Computed values

Compound  Symmetry  Functional  Result
AlGa$_{5}$YN$_{7}$  R3m, no. 160  r²SCAN  conventional cell volume (hexagonal axes, Z = 3) 419.1 Å³
W2OsB2  Pnnm  r²SCAN  conventional cell volume (Z = 4) 223.2 Å³
Mo$_{2}$TaC$_{2}$  C2/m, no. 12  HSE  conventional cell volume 117.6 Å³; number of atoms in the cell 10
cubic BaZrO3  Pm-3m  HSE  conventional cell volume 73.70 Å³; number of formula units Z 1
In$_{5}$OsB$_{6}$O$_{18}$  P321, no. 150  r²SCAN  conventional cell volume 618.0 Å³; number of formula units Z 2
VKCl$_{3}$  P6$_{3}$/mmc, no. 194  GGA-PBE  conventional cell volume 255.2 Å³; number of atoms in the cell 10
TaRb$_{2}$F$_{7}$  Pmmn, no. 59  r²SCAN  conventional cell volume 364.2 Å³; number of atoms in the cell 20; volume per atom 18.21 Å³
HgPbSrO$_{2}$ICl  Cm, no. 8  HSE  conventional cell volume 353.6 Å³; number of formula units Z 2
LaSnN  P4/nmm  GGA-PBEsol  conventional cell volume (Z = 2) 146.3 Å³
SnInTi$_{4}$C$_{2}$  P$\bar{6}$m2, no. 187  r²SCAN  conventional cell volume (Z = 1) 119.6 Å³; volume per atom 14.95 Å³
MgHBr  R$\bar{3}$m, no. 166  r2SCAN+rVV10  conventional cell volume (hexagonal axes, 18 atoms) 321.8 Å³
Y8GaAl7O24  P-1  r²SCAN  conventional cell volume (40 atoms) 411.2 Å³
Nb$_{3}$Ti$_{2}$HfN$_{6}$  Pmm2, no. 25  r²SCAN  conventional cell volume (12 atoms) 126.3 Å³; volume per atom 10.53 Å³
ZnIn2Sn  P4/mmm  r²SCAN  conventional cell volume (4 atoms) 94.32 Å³
TiTe$_{4}$  P4/mcc, no. 124  GGA-PBEsol  conventional cell volume 276.8 Å³; number of atoms in the cell 10; volume per atom 27.68 Å³
CoV$_{7}$  Im$\bar{3}$m, no. 229  r2SCAN+rVV10  conventional cell volume 201.3 Å³; number of formula units Z 2
Rh$_{5}$WMg$_{2}$B$_{2}$  P4/mbm, no. 127  r²SCAN  conventional cell volume (20 atoms) 262.8 Å³
Ga$_{3}$CoY$_{3}$  C2/m, no. 12  r²SCAN  conventional cell volume 604.5 Å³; number of formula units Z 4
Zn$_{2}$MgS$_{3}$  Cmc2$_{1}$, no. 36  r²SCAN  conventional cell volume (Z = 4) 494.4 Å³
TiCl$_{2}$  P6$_{3}$/mmc, no. 194  r2SCAN+D4  conventional cell volume 118.5 Å³; number of atoms in the cell 6
CuAuTa  P$\bar{6}$m2, no. 187  LDA  conventional cell volume 44.56 Å³; number of formula units Z 1
BiCuOSe  P4/nmm  revPBE  conventional cell volume (8 atoms) 145.8 Å³
SbNO  P3$_{2}$, no. 145  r²SCAN  conventional cell volume 151.3 Å³; number of atoms in the cell 9
Th4Pa3Ru3  Cmcm  r²SCAN  conventional cell volume 1043 Å³; number of atoms in the cell 40